Computed values

TiSTe in P-3m1 by DFT (LDA) → conventional cell volume (6 atoms) 123.8 Å³
SnSi3 in R3m by DFT-PBEsol → cell volume (hexagonal axes) 279.9 Å³, number of formula units Z 3
monoclinic Sc2GeHfO7 in Cm by DFT-PBEsol → volume of the unit cell 294.6 Å³, number of formula units Z 2, volume per atom 13.39 Å³
monoclinic Zn3Te2Se in Cc by DFT-r2SCAN → unit cell volume (Z = 4) 636.2 Å³, volume per atom 26.51 Å³
Co2Cu in P-3m1 by EAM (force field) → unit cell volume 34.07 Å³, number of atoms in the cell 3
rhombohedral NiFBr in R3m by rev-vdW-DF2 → unit-cell volume (hexagonal axes) 152.4 Å³, number of formula units Z 3
orthorhombic K2CaHgBiAs in Pmc21 by r2SCAN+rVV10 → unit-cell volume (Z = 2) 356.3 Å³
orthorhombic YMnSi2 in Pnma by DFT-r2SCAN → unit cell volume (16 atoms) 278.2 Å³, volume per atom 17.39 Å³
tetragonal SrSc2TiO6 in P4/mmm by MACE-MPA-0 (machine-learned potential) → cell volume 129.2 Å³, number of formula units Z 1
fcc yttrium dihydride by HSE06+D3 → cell volume V 134.2 Å³, number of formula units Z 4
cubic ZrWV2 in Fm-3m by DFT (LDA) → cell volume 241.3 Å³, number of formula units Z 4
orthorhombic Sc3InAl2N6 in Amm2 by DFT-HSE06 → unit cell volume 255.3 Å³, number of atoms in the cell 24
cubic PdSi2 in Fm-3m by DFT-r2SCAN → unit-cell volume 191.9 Å³, number of formula units Z 4
trigonal CdGa2SnO6 in P-3m1 by rev-vdW-DF2 → unit-cell volume 124.1 Å³, number of formula units Z 1
IrNi3Ge4 in P21/m by DFT-PBE → cell volume 230.0 Å³, number of atoms in the cell 16
CaZnBr2 in R-3m by MS-PBEl (remark: doubtful: it relaxed to a cell whose proportions differ from the given one's by over 8%) → unit cell volume (hexagonal axes) 607.4 Å³, number of formula units Z 3, volume per atom 50.62 Å³